Computed values

Compound	Symmetry	Theory	Unit cell volume [Å³]	Number of formula units Z
Na2ZnSnSe3S	Cm	PBEsol	435.8	2